Calculations on FeSi-type PdAl with HSEsol yield a cell volume of 112.6 Å³, a number of formula units Z of 4 and a volume per atom of 14.08 Å³.
With r²SCAN, we obtain for ordered Sn₀.₆Si₀.₁Ge₀.₃ (space group R3m) a unit cell volume (hexagonal axes) of 893.4 Å³ and a number of atoms in the cell of 30.